Computed values

- Hf2V2GeSi (P4mm): DFT (r2SCAN) calculated E$_{g}$ (with SOC) 0.00 eV
- eta-Ta$_{2}$N$_{3}$: DFT (r2SCAN) calculated E$_{g}$ (with SOC) 0.00 eV
- lanthanum rhodium antimonide LaRh$_{6}$Sb$_{4}$ (P$\bar{6}$m2, #187): DFT (r2SCAN) calculated E$_{g}$ (with SOC) 0.00 eV
- Zr2Pt5Si3 (Cmc21): DFT (r2SCAN) calculated E$_{g}$ (with SOC) 0.00 eV
- TiGe$_{7}$O$_{16}$ (P2, #3): hybrid DFT (HSE06) calculated E$_{g}$ (with SOC) 4.39 eV
- Sr21In8Pb7 (Fm-3m): DFT (r2SCAN) calculated E$_{g}$ (with SOC) 0.00 eV
- titanium tantalum niobium carbide Ti$_{3}$Ta$_{2}$NbC$_{6}$ (C2/m, #12): DFT (r2SCAN) calculated E$_{g}$ (with SOC) 0.00 eV
- Ag8MgZn15B8O32 (I-4): r²SCANh calculated E$_{g}$ (with SOC) 1.85 eV, D$_{calc}$ 6.20 g/cc, decomposition energy (negative if stable) 49 meV atom⁻¹
- strontium antimonide SrSb$_{2}$ (Pnma, #62): r²SCAN+rVV10 calculated E$_{g}$ (with SOC) 0.00 eV
- Ta$_{2}$CoNiIr$_{2}$Zn$_{2}$ (P$\bar{4}$m2, #115): DFT (r2SCAN) calculated E$_{g}$ (with SOC) 0.00 eV
- intermetallic FeRuIr$_{2}$ (Pmmm, #47): DFT (r2SCAN) calculated E$_{g}$ (with SOC) 0.00 eV
- AuZnIn (F-43m): DFT (r2SCAN) calculated E$_{g}$ (with SOC) 0.00 eV